First-principles data

## Ga4 In12 O15 Rh2 (No. 31)
r2SCAN results
m*_DOS (electrons): 1.1 m₀
conduction-band effective DOS at 300 K: 2.8e+19 cm⁻³
energy separation to the next conduction band: 0.00 eV
effective mass of holes: 2.0 m₀
density-of-states mass md* for holes: 4.3 m₀
effective density of states at the valence band edge at 300 K: 2.3e+20 cm⁻³

## Cl4 Eu1 Nd3 O4 (No. 25)
r2SCAN results
m*_DOS (electrons): 6.5 m₀
conduction-band effective DOS at 300 K: 4.1e+20 cm⁻³
splitting between the lowest CB and the next like-spin CB: 4.52 eV
absolute energy difference between the majority- and minority-spin conduction band edges: 3.81 eV
effective mass of holes: 8.1 m₀
density-of-states mass md* for holes: 4.4 m₀

## Ra2PtH6 (Cmce)
r2SCAN results
m*_DOS (electrons): 1.1 m₀
conduction-band effective DOS at 300 K: 2.7e+19 cm⁻³
energy separation to the next conduction band: 0.00 eV
effective mass of holes: 0.76 m₀
density-of-states mass md* for holes: 9.3 m₀
effective density of states at the valence band edge at 300 K: 7.1e+20 cm⁻³

## Mn2O(PO4) (Pnma)
r²SCAN+U results
m*_DOS (electrons): 3.1 m₀
conduction-band effective DOS at 300 K: 1.4e+20 cm⁻³
splitting between the lowest CB and the next like-spin CB: 0.00 eV
absolute energy difference between the majority- and minority-spin conduction band edges: 1.97 eV
effective mass of holes: 2.4 m₀
density-of-states mass md* for holes: 2.8 m₀

## B2 O6 Pb1 Zr1 (No. 167)
r2SCAN results
m*_DOS (electrons): 5.5 m₀
conduction-band effective DOS at 300 K: 3.3e+20 cm⁻³
energy separation to the next conduction band: 0.00 eV
effective mass of holes: 3.2 m₀
density-of-states mass md* for holes: 7.7 m₀
effective density of states at the valence band edge at 300 K: 5.4e+20 cm⁻³

## P1 Ru1 Se1 (No. 14)
r2SCAN results
m*_DOS (electrons): 1.8 m₀
conduction-band effective DOS at 300 K: 6.1e+19 cm⁻³
energy separation to the next conduction band: 0.22 eV
effective mass of holes: 0.65 m₀
density-of-states mass md* for holes: 0.85 m₀
effective density of states at the valence band edge at 300 K: 2e+19 cm⁻³

## F7 Os1 Pb1 (No. 2)
r²SCAN+rVV10 results
m*_DOS (electrons): 17 m₀
conduction-band effective DOS at 300 K: 1.8e+21 cm⁻³
splitting between the lowest CB and the next like-spin CB: 0.01 eV
effective mass of holes: 30 m₀
density-of-states mass md* for holes: 17 m₀
effective density of states at the valence band edge at 300 K: 1.8e+21 cm⁻³

## Ce1 N4 Pu2 (No. 227)
r2SCAN results
m*_DOS (electrons): 1.1 m₀
conduction-band effective DOS at 300 K: 2.8e+19 cm⁻³
splitting between the lowest CB and the next like-spin CB: 0.11 eV
effective mass of holes: 1.7 m₀
density-of-states mass md* for holes: 2.3 m₀
effective density of states at the valence band edge at 300 K: 8.9e+19 cm⁻³

## O9 P2 Se2 (No. 9)
r2SCAN results
m*_DOS (electrons): 12 m₀
conduction-band effective DOS at 300 K: 1.1e+21 cm⁻³
energy separation to the next conduction band: 0.00 eV
effective mass of holes: 2.0 m₀
density-of-states mass md* for holes: 1.8 m₀
effective density of states at the valence band edge at 300 K: 6.3e+19 cm⁻³

## Ba1 Co1 O5 Tm2 (No. 62)
r²SCAN+U results
m*_DOS (electrons): 5.4 m₀
conduction-band effective DOS at 300 K: 3.2e+20 cm⁻³
splitting between the lowest CB and the next like-spin CB: 0.00 eV
effective mass of holes: 42 m₀
density-of-states mass md* for holes: 20 m₀
effective density of states at the valence band edge at 300 K: 2.2e+21 cm⁻³

## Co2 Nd5 O12 (No. 1)
r²SCAN+U results
m*_DOS (electrons): 16 m₀
conduction-band effective DOS at 300 K: 1.6e+21 cm⁻³
splitting between the lowest CB and the next like-spin CB: 0.13 eV
effective mass of holes: 7.6 m₀
density-of-states mass md* for holes: 6.0 m₀
effective density of states at the valence band edge at 300 K: 3.6e+20 cm⁻³

## Na2Cd3Cl8 (C2/m)
r²SCAN+rVV10 results
m*_DOS (electrons): 0.42 m₀
conduction-band effective DOS at 300 K: 6.9e+18 cm⁻³
energy separation to the next conduction band: 1.22 eV
effective mass of holes: 3.5 m₀
density-of-states mass md* for holes: 7.1 m₀
effective density of states at the valence band edge at 300 K: 4.7e+20 cm⁻³

## I6 Ti1 V1 (No. 162)
r²SCAN+U+rVV10 results
m*_DOS (electrons): 2.4 m₀
conduction-band effective DOS at 300 K: 9.3e+19 cm⁻³
splitting between the lowest CB and the next like-spin CB: 0.11 eV
effective mass of holes: 2.0 m₀
density-of-states mass md* for holes: 7.9 m₀
effective density of states at the valence band edge at 300 K: 5.5e+20 cm⁻³

## Ag5 Ca2 F12 (No. 2)
r2SCAN results
m*_DOS (electrons): 11 m₀
conduction-band effective DOS at 300 K: 9.3e+20 cm⁻³
splitting between the lowest CB and the next like-spin CB: 0.00 eV
absolute energy difference between the majority- and minority-spin conduction band edges: 0.01 eV
effective mass of holes: 8.4 m₀
density-of-states mass md* for holes: 5.6 m₀

## manganic carbonate (No. 1)
r²SCAN+U results
m*_DOS (electrons): 3.3 m₀
conduction-band effective DOS at 300 K: 1.5e+20 cm⁻³
splitting between the lowest CB and the next like-spin CB: 0.25 eV
effective mass of holes: 32 m₀
density-of-states mass md* for holes: 12 m₀
effective density of states at the valence band edge at 300 K: 9.9e+20 cm⁻³

## Cd1 Mg1 Te2 (No. 26)
r²SCAN+rVV10 results
m*_DOS (electrons): 0.16 m₀
conduction-band effective DOS at 300 K: 1.6e+18 cm⁻³
energy separation to the next conduction band: 0.45 eV
effective mass of holes: 1.2 m₀
density-of-states mass md* for holes: 1.7 m₀
effective density of states at the valence band edge at 300 K: 5.5e+19 cm⁻³

## CuInV4S8 (I-4m2)
r2SCAN results
m*_DOS (electrons): 4.4 m₀
conduction-band effective DOS at 300 K: 2.4e+20 cm⁻³
splitting between the lowest CB and the next like-spin CB: 0.02 eV
effective mass of holes: 6.2 m₀
density-of-states mass md* for holes: 7.9 m₀
effective density of states at the valence band edge at 300 K: 5.6e+20 cm⁻³

## Ag1 F6 Re1 (No. 148)
r2SCAN results
m*_DOS (electrons): 9.3 m₀
conduction-band effective DOS at 300 K: 7.1e+20 cm⁻³
splitting between the lowest CB and the next like-spin CB: 3.01 eV
absolute energy difference between the majority- and minority-spin conduction band edges: 0.86 eV
effective mass of holes: 3.6 m₀
density-of-states mass md* for holes: 2.6 m₀

## C26H32N8O6S2 (P-1)
r²SCAN+rVV10 results
m*_DOS (electrons): 12 m₀
conduction-band effective DOS at 300 K: 1e+21 cm⁻³
energy separation to the next conduction band: 0.01 eV
effective mass of holes: 25 m₀
density-of-states mass md* for holes: 13 m₀
effective density of states at the valence band edge at 300 K: 1.2e+21 cm⁻³

## Na1 O5 Pt1 S1 (No. 15)
r2SCAN results
m*_DOS (electrons): 6.1 m₀
conduction-band effective DOS at 300 K: 3.8e+20 cm⁻³
splitting between the lowest CB and the next like-spin CB: 0.00 eV
effective mass of holes: 1.6 m₀
density-of-states mass md* for holes: 9.4 m₀
effective density of states at the valence band edge at 300 K: 7.2e+20 cm⁻³

## Ag1 F6 Ir1 (No. 119)
r2SCAN results
m*_DOS (electrons): 16 m₀
conduction-band effective DOS at 300 K: 1.7e+21 cm⁻³
splitting between the lowest CB and the next like-spin CB: 0.00 eV
effective mass of holes: 4.9 m₀
density-of-states mass md* for holes: 5.7 m₀
effective density of states at the valence band edge at 300 K: 3.4e+20 cm⁻³

## yttrium sesquiselenide (No. 11)
r²SCAN+rVV10 results
m*_DOS (electrons): 1.7 m₀
conduction-band effective DOS at 300 K: 5.4e+19 cm⁻³
energy separation to the next conduction band: 0.47 eV
effective mass of holes: 1.1 m₀
density-of-states mass md* for holes: 2.5 m₀
effective density of states at the valence band edge at 300 K: 1e+20 cm⁻³

## Ba3La2UP6 (C2/m)
r²SCAN+rVV10 results
m*_DOS (electrons): 8.1 m₀
conduction-band effective DOS at 300 K: 5.8e+20 cm⁻³
energy separation to the next conduction band: 0.01 eV
effective mass of holes: 1.5 m₀
density-of-states mass md* for holes: 2.8 m₀
effective density of states at the valence band edge at 300 K: 1.2e+20 cm⁻³

## Hf1 Mg1 N4 Sc2 (No. 10)
r2SCAN results
m*_DOS (electrons): 0.42 m₀
conduction-band effective DOS at 300 K: 6.8e+18 cm⁻³
energy separation to the next conduction band: 2.89 eV
effective mass of holes: 0.62 m₀
density-of-states mass md* for holes: 0.83 m₀
effective density of states at the valence band edge at 300 K: 1.9e+19 cm⁻³

## In2 N2 Sr1 (No. 194)
r2SCAN results
m*_DOS (electrons): 0.12 m₀
conduction-band effective DOS at 300 K: 1e+18 cm⁻³
energy separation to the next conduction band: 1.30 eV
effective mass of holes: 0.37 m₀
density-of-states mass md* for holes: 1.2 m₀
effective density of states at the valence band edge at 300 K: 3.1e+19 cm⁻³

## As1 Ru2 Sb1 V2 (No. 6)
r2SCAN results
m*_DOS (electrons): 0.75 m₀
conduction-band effective DOS at 300 K: 1.6e+19 cm⁻³
energy separation to the next conduction band: 0.03 eV
effective mass of holes: 0.88 m₀
density-of-states mass md* for holes: 1.2 m₀
effective density of states at the valence band edge at 300 K: 3.2e+19 cm⁻³

## Ra2HfSe4 (I4/mmm)
r²SCAN+rVV10 results
m*_DOS (electrons): 0.85 m₀
conduction-band effective DOS at 300 K: 2e+19 cm⁻³
energy separation to the next conduction band: 0.87 eV
effective mass of holes: 0.85 m₀
density-of-states mass md* for holes: 2.8 m₀
effective density of states at the valence band edge at 300 K: 1.2e+20 cm⁻³

## C8H18Cu2I2N2 (No. 14)
r²SCAN+rVV10 results
m*_DOS (electrons): 1.9 m₀
conduction-band effective DOS at 300 K: 6.3e+19 cm⁻³
energy separation to the next conduction band: 0.23 eV
effective mass of holes: 10 m₀
density-of-states mass md* for holes: 14 m₀
effective density of states at the valence band edge at 300 K: 1.3e+21 cm⁻³

## F6 Sn2 Sr1 (No. 15)
r2SCAN results
m*_DOS (electrons): 1.9 m₀
conduction-band effective DOS at 300 K: 6.5e+19 cm⁻³
energy separation to the next conduction band: 0.37 eV
effective mass of holes: 2.6 m₀
density-of-states mass md* for holes: 4.5 m₀
effective density of states at the valence band edge at 300 K: 2.4e+20 cm⁻³

## Ni1 Pd1 Sn2 Zr2 (No. 6)
r2SCAN results
m*_DOS (electrons): 0.67 m₀
conduction-band effective DOS at 300 K: 1.4e+19 cm⁻³
energy separation to the next conduction band: 0.17 eV
effective mass of holes: 1.1 m₀
density-of-states mass md* for holes: 1.9 m₀
effective density of states at the valence band edge at 300 K: 6.7e+19 cm⁻³

## Br4 Cl3 Mn2 Rb3 (No. 71)
r²SCAN+U+rVV10 results
m*_DOS (electrons): 0.74 m₀
conduction-band effective DOS at 300 K: 1.6e+19 cm⁻³
splitting between the lowest CB and the next like-spin CB: 0.00 eV
effective mass of holes: 3.9 m₀
density-of-states mass md* for holes: 5.4 m₀
effective density of states at the valence band edge at 300 K: 3.2e+20 cm⁻³

## CdGe2O5 (P-1)
r2SCAN results
m*_DOS (electrons): 0.27 m₀
conduction-band effective DOS at 300 K: 3.5e+18 cm⁻³
energy separation to the next conduction band: 3.36 eV
effective mass of holes: 5.2 m₀
density-of-states mass md* for holes: 7.1 m₀
effective density of states at the valence band edge at 300 K: 4.8e+20 cm⁻³